Computed values

| Crystal | Symmetry | Functional | Result |
|---|---|---|---|
| Sr2RuIrO6 | R-3 | DFT-r2SCAN | Sr-site V_zz 4.05 ×10²¹ V/m²; Sr-site field-gradient asymmetry parameter 0.00; magnitude of e²qQ/h at the Sr site 29.9 MHz; maximum strontium nuclear quadrupole resonance (NQR) frequency 4.98 MHz; Ru-site field-gradient asymmetry parameter 0.00 |
| TiNbRu2 | Fm-3m | PBEsol with the coupling to phonons | electronic specific heat coefficient γ 23.22 mJ/(mol K²) |